DFT results

Cs3RhPb4 in P4/mmm; r²SCAN; unit cell volume: 807.7 Å³; number of formula units Z: 2
RhIr₂Mg₆ in P3̄m1; SCAN+rVV10; volume of the unit cell: 142.9 Å³; number of atoms in the cell: 9
rock-salt CsCl; PET-MAD-S 1.6 (machine-learned potential); unit cell volume (Z = 4): 341.2 Å³
C15 Ir₂Yb; r²SCAN (remark: doubtful: two programs disagree under PBEsol); unit cell volume: 417.1 Å³; number of formula units Z: 8
ScAlSiO5 in C2/c; r²SCAN; cell volume (Z = 8): 700.8 Å³
Ga₂Sc in P2₁/m; PET-OMAD-S (machine-learned potential); unit-cell volume: 107.1 Å³; number of formula units Z: 2
CdSnGe2P3As in P1; r²SCAN; unit cell volume (8 atoms): 184.0 Å³
ScBr₂Cl in C2/m; r²SCAN+D4; unit-cell volume (Z = 4): 461.6 Å³
sinoite (Si₂N₂O); GGA-PBEsol; volume of the unit cell: 239.8 Å³; number of formula units Z: 4
NaGaSe2 in I4/mcm; GGA-PBE; unit cell volume: 381.5 Å³; number of atoms in the cell: 16
Pt₂YSrP₂ in P3̄m1; r²SCAN; cell volume: 122.9 Å³; number of atoms in the cell: 6
chalcopyrite ZnGeAs₂; SOGGA11; cell volume: 362.5 Å³; number of atoms in the cell: 16
Ga₄Co₃Mn in P4/mmm; HISS (remark: doubtful); volume of the unit cell (8 atoms): 111.0 Å³
AlLi₈ in I4/mmm; r²SCAN; conventional cell volume (Z = 2): 341.8 Å³
VTa₄B₆ in P2/m; GGA-PBEsol; cell volume: 112.3 Å³; number of formula units Z: 1
Zn₂SeS in I4̄2d; r²SCAN; cell volume (16 atoms): 337.6 Å³
Ru₂Nb₉Mg₂Na₃ in P4/mmm; r²SCAN; conventional cell volume: 326.6 Å³; number of atoms in the cell: 16
Al₂ZnW in I4̄m2; HISS; volume of the unit cell (8 atoms): 115.4 Å³
TaSe₂ in P6₃/mmc; optB86b-vdW; unit cell volume (Z = 2): 130.9 Å³
Mg8Hg7RuSe8S7Cl in Cm; r²SCAN+rVV10; unit cell volume: 1635 Å³; number of formula units Z: 2
Cs₂GeSe₄ in C2/m; r²SCAN+rVV10; unit-cell volume (28 atoms): 997.6 Å³
VMgO₃ in Cmcm; CHGNet 0.3.0 (machine-learned potential); cell volume V (20 atoms): 291.0 Å³
Fe2NiGa in F-43m; r²SCAN; unit cell volume: 187.4 Å³; number of atoms in the cell: 16
CdTe; DFT-LDA; cell volume: 262.2 Å³; number of atoms in the cell: 8